First-principles data

r²SCAN gives NdRe₂ in #194 a states at the Fermi level per eV per atom of its element (Nd 5d) of 0.33 and a states at the Fermi level per eV per atom of its element (Re 5d) of 0.85.
r²SCAN gives PrNi₄Cd in #216 a states at the Fermi level per eV per atom of its element (Pr 5d) of 0.19, a states at the Fermi level per eV per atom of its element (Ni 3d) of 0.53 and a states at the Fermi level per eV per atom of its element (Cd 4d) of 0.003.
r²SCAN predicts that Y₂CuSi in #38 has a states at the Fermi level per eV per atom of its element (Y 4d) of 0.95, a states at the Fermi level per eV per atom of its element (Cu 3d) of 0.12 and a states at the Fermi level per eV per atom of its element (Si 3p) of 0.20.
r²SCAN predicts that Ti₄Sn₂BN in #164 has a states at the Fermi level per eV per atom of its element (Ti 3d) of 0.72, a states at the Fermi level per eV per atom of its element (Sn 5s) of 0.024, a states at the Fermi level per eV per atom of its element (Sn 5p) of 0.20, a states at the Fermi level per eV per atom of its element (B 2p) of 0.049 and a states at the Fermi level per eV per atom of its element (N 2p) of 0.054.
r²SCAN gives ordered Zr₀.₅Ti₀.₅Mn₂ in #12 a states at the Fermi level per eV per atom of its element (Zr 4d) of 0.50, a states at the Fermi level per eV per atom of its element (Ti 3d) of 0.57 and a states at the Fermi level per eV per atom of its element (Mn 3d) of 0.34.
r2SCAN+rVV10 gives Sc₂BiTe in #57 a states at the Fermi level per eV per atom of its element (Sc 3d) of 0.85, a states at the Fermi level per eV per atom of its element (Bi 6s) of 0.002, a states at the Fermi level per eV per atom of its element (Bi 6p) of 0.086, a states at the Fermi level per eV per atom of its element (Te 5s) of 0.002 and a states at the Fermi level per eV per atom of its element (Te 5p) of 0.047.
r2SCAN+rVV10 predicts that GaTiSe₃ in #11 has a states at the Fermi level per eV per atom of its element (Ga 4s) of 0.023, a states at the Fermi level per eV per atom of its element (Ga 4p) of 0.013, a states at the Fermi level per eV per atom of its element (Ti 3d) of 0.65 and a states at the Fermi level per eV per atom of its element (Se 4p) of 0.038.
r²SCAN gives PdCuZn in #11 a states at the Fermi level per eV per atom of its element (Pd 4d) of 0.24, a states at the Fermi level per eV per atom of its element (Cu 3d) of 0.10 and a states at the Fermi level per eV per atom of its element (Zn 3d) of 0.009.
r²SCAN predicts that Pd₁₂Cu₆Se in #148 has a states at the Fermi level per eV per atom of its element (Pd 4d) of 1.00, a states at the Fermi level per eV per atom of its element (Cu 3d) of 0.26 and a states at the Fermi level per eV per atom of its element (Se 4p) of 0.57.
r²SCAN predicts that Sc2Ti4Al3N3 in C2/c has a states at the Fermi level per eV per atom of its element (Sc 3d) of 0.56, a states at the Fermi level per eV per atom of its element (Ti 3d) of 0.70, a states at the Fermi level per eV per atom of its element (Al 3p) of 0.14 and a states at the Fermi level per eV per atom of its element (N 2p) of 0.046.
r²SCAN gives NbNi₄Zn₅ in #123 a states at the Fermi level per eV per atom of its element (Nb 4d) of 0.91, a states at the Fermi level per eV per atom of its element (Ni 3d) of 0.68 and a states at the Fermi level per eV per atom of its element (Zn 3d) of 0.013.
r2SCAN+U predicts that Li₂NiRh₂O₆ in #12 has a states at the Fermi level per eV per atom of its element (Ni 3d) of 0.22, a states at the Fermi level per eV per atom of its element (Rh 4d) of 0.78 and a states at the Fermi level per eV per atom of its element (O 2p) of 0.22.
r²SCAN predicts that La₃ScIr₈ in #160 has a states at the Fermi level per eV per atom of its element (La 5d) of 0.27, a states at the Fermi level per eV per atom of its element (La 4f) of 0.027, a states at the Fermi level per eV per atom of its element (Sc 3d) of 0.24 and a states at the Fermi level per eV per atom of its element (Ir 5d) of 0.41.
r2SCAN+rVV10 predicts that Sr₃Y₃ScTe₈ in #166 has a states at the Fermi level per eV per atom of its element (Sr 4d) of 0.30, a states at the Fermi level per eV per atom of its element (Y 4d) of 0.87, a states at the Fermi level per eV per atom of its element (Sc 3d) of 1.02, a states at the Fermi level per eV per atom of its element (Te 5s) of 0.003 and a states at the Fermi level per eV per atom of its element (Te 5p) of 0.050.
r²SCAN predicts that Zr₆CuC₄ in #63 has a states at the Fermi level per eV per atom of its element (Zr 4d) of 0.51, a states at the Fermi level per eV per atom of its element (Cu 3d) of 0.15 and a states at the Fermi level per eV per atom of its element (C 2p) of 0.099.
r²SCAN predicts that Sr₂InSn₅ in #71 has a states at the Fermi level per eV per atom of its element (Sr 4d) of 0.27, a states at the Fermi level per eV per atom of its element (In 5s) of 0.11, a states at the Fermi level per eV per atom of its element (In 5p) of 0.32, a states at the Fermi level per eV per atom of its element (Sn 5s) of 0.077 and a states at the Fermi level per eV per atom of its element (Sn 5p) of 0.41.